Calculated properties

compound; functional; result
film of face-centered cubic Rh(111) on rhombohedral RbDyS₂(0001); r²SCAN+rVV10; "shortest interfacial contact distance 3.28 Å; interfacial dipole 3.35 eV"
P63/mmc Ru(0001) on F-43m InP(111)B; r²SCAN+rVV10; "shortest interfacial contact distance 2.32 Å; interfacial dipole -0.122 eV"
P63/mmc V2AlC(0001) on Ia-3 Dy2O3(110); r²SCAN+rVV10; "shortest interfacial contact distance 1.92 Å; interfacial dipole 3.18 eV"
film of SiO₂(110) [I-42d] on monoclinic BiO₂(111); r²SCAN+rVV10; shortest interfacial contact distance 1.64 Å
P63/mmc MoTe2(0001) on Fd-3m C(100); r²SCAN+rVV10; shortest interfacial contact distance 2.33 Å
film of MgCu2-type ZrW₂(111) on trigonal Ge₂Sb₂Te₅(0001); r²SCAN+rVV10; "shortest interfacial contact distance 2.70 Å; interfacial dipole 0.498 eV"
film of CsCl-type YAg(110) on tetragonal NbAs(001); r²SCAN+rVV10; shortest interfacial contact distance 2.79 Å
film of cubic CuBr(100) on tetragonal ZnSnP₂(100), coincidence cell 2; r²SCAN+rVV10; shortest interfacial contact distance 2.16 Å
film of cubic HoTl(100) on tetragonal Pb₂ZrTiO₆(110) [perovskite (100)]; r²SCAN+rVV10; "shortest interfacial contact distance 2.13 Å; interfacial dipole 0.36 eV"
film of cubic Fe(110) on cubic TiNiSn(110); r²SCAN+rVV10; "shortest interfacial contact distance 2.45 Å; interfacial dipole 0.28 eV"
film of rhombohedral Sb(0001) on chalcopyrite CaGeN₂(110); r²SCAN+rVV10; "shortest interfacial contact distance 2.04 Å; interfacial dipole 1.21 eV"
film of delafossite PtCoO₂(0001) on ferroelectric orthorhombic HfO₂(210); r²SCAN+rVV10; "shortest interfacial contact distance 1.98 Å; interfacial dipole 0.84 eV"
film of 3C-Ag(110) on wurtzite-stannite Cu₂CdSiS₄(010); r²SCAN+rVV10; "shortest interfacial contact distance 2.57 Å; interfacial dipole -0.379 eV"
Pm-3m TiIr3(100) on Fm-3m SnF3(100); r²SCAN+rVV10; "shortest interfacial contact distance 1.96 Å; interfacial dipole -0.70 eV"
film of orthorhombic IrGe(001) on hexagonal MgTe(11-20); r²SCAN+rVV10; "shortest interfacial contact distance 2.61 Å; interfacial dipole -0.237 eV"
film of ζ-Fe2N-type W₂C(101) on t-HfO₂(101); r²SCAN+rVV10; "shortest interfacial contact distance 2.16 Å; interfacial dipole 0.48 eV"
film of cubic V₃Sb(110) on CaFe2O4-type SrY₂O₄(001); r²SCAN+rVV10; "shortest interfacial contact distance 1.85 Å; interfacial dipole 2.10 eV"
film of 3C-Ag(100) on orthorhombic Sr₃Sn₂O₇(100); r²SCAN+rVV10; "shortest interfacial contact distance 2.45 Å; interfacial dipole 2.02 eV"
film of hexagonal WC(11-20) on orthorhombic BaAu₂P₄(001); r²SCAN+rVV10; shortest interfacial contact distance 1.86 Å
film of CdI2-type PdTe₂(0001) on tetragonal Ba₂CaWO₆(101); r²SCAN+rVV10; "shortest interfacial contact distance 3.12 Å; interfacial dipole 1.42 eV"
film of cubic SrMg(110) on β-ThCl₄(101); r²SCAN+rVV10; "shortest interfacial contact distance 2.98 Å; interfacial dipole -1.00 eV"
film of cubic ZrIr₃(100) on orthorhombic BaCO₃(101); r²SCAN+rVV10; "shortest interfacial contact distance 2.28 Å; interfacial dipole 2.30 eV"
film of rutile-type RuO₂(100) on ε-GaSe(0001), coincidence cell 2; r²SCAN+rVV10; "shortest interfacial contact distance 3.02 Å; interfacial dipole 0.519 eV"
film of monoclinic Co₂Al₉(001) on orthorhombic SiS₂(010); r²SCAN+rVV10; "shortest interfacial contact distance 2.16 Å; interfacial dipole 0.63 eV"
P63/mmc Pm(0001) on Pnnm RuAs2(101), fit 2; r²SCAN+rVV10; "shortest interfacial contact distance 2.84 Å; interfacial dipole -1.48 eV"
Fd-3m C(100) on Fm-3m BaO(100); r²SCAN+rVV10; shortest interfacial contact distance 1.40 Å
film of 3C-Ag(100) on 4H SiC(10-10); r²SCAN+rVV10; "shortest interfacial contact distance 2.19 Å; interfacial dipole -0.847 eV"
P63/mmc Ti(0001) on C2/m Ga4GeO8(20-1); r²SCAN+rVV10; "shortest interfacial contact distance 2.00 Å; interfacial dipole -1.63 eV"
film of delafossite PtCoO₂(0001) on cubic GaP(111)B; r²SCAN+rVV10; "shortest interfacial contact distance 2.25 Å; interfacial dipole -0.581 eV"
P-3m1 PtSe2(0001) on Pnnm Bi2O2S(110); r²SCAN+rVV10; "shortest interfacial contact distance 3.32 Å; interfacial dipole 0.346 eV"
film of hexagonal MoP(0001) on rhombohedral RbSmO₂(0001); r²SCAN+rVV10; "shortest interfacial contact distance 3.29 Å; interfacial dipole 4.63 eV"
film of rhombohedral PdCoO₂(01-12) on cubic BaSnO₃(100); r²SCAN+rVV10; "shortest interfacial contact distance 1.98 Å; interfacial dipole 0.650 eV"